{"compound": "Cu2Ca3O4Br2", "space_group": "I4/mmm, no. 139", "method": "r2SCAN+rVV10", "centroid of the Ca-projected phonon DOS [cm⁻¹]": 201, "centroid of the Cu-projected phonon DOS [cm⁻¹]": 228, "centroid of the O-projected phonon DOS [cm⁻¹]": 380, "centroid of the Br-projected phonon DOS [cm⁻¹]": 104}